Calculated properties

Calculations on Sr2As2O2TeSe2 (space group C2/m, no. 12) with AK13 (remark: doubtful) yield an electron effective mass of 0.61 electron masses.
With r2SCAN, we obtain for SrTiNbIr2 (space group I-4m2, no. 119) a mean Bader charge (Sr) of 1.35 e, a mean Bader charge (Ti) of 1.39 e, a mean Bader charge (Nb) of 1.12 e and a mean Bader charge (Ir) of -1.93 e.
Calculations on Cs3BiU2Se9 (space group P-3m1, no. 164) with r²SCAN+rVV10 yield a field gradient Vzz (Bi) of 0.97 ×10²¹ V/m², a field gradient's asymmetry (Bi) of 0.00, a quadrupole coupling size (Bi) of 9.93 MHz and a highest NQR line (Bi) of 1.66 MHz.
With r2SCAN, we obtain for FeBe12 (space group I4/mmm, no. 139) a log moment slope with log volume of 1.84 and a hydrostatic bulk modulus of 119 GPa.
Calculations on Rb2NaMoF6 (space group Fm-3m, no. 225) with r²SCAN+U yield a formation energy of -3.03 eV per atom.
Calculations on Rb3EuSi2O7 (space group P63/mmc) with r2SCAN yield an energy above hull of 0.0 meV/atom, a cohesive energy of 5.35 eV/atom and a density of 4.42 g/cm³.
With r2SCAN, we obtain for Ca3Al2Sn4 (space group C2/m, no. 12) a states at Fermi level with spin-orbit coupling of 0.14 per eV per atom.
Calculations on a Ta(100) contact to 1L SnSe with r²SCAN+rVV10 with HSE06 band edges (remark: the sheet didn't stay whole; this method failed a lab check: a barrier's change between two contacts, against spectra) yield an electron barrier of 0.341 eV and a hole barrier of 1.204 eV.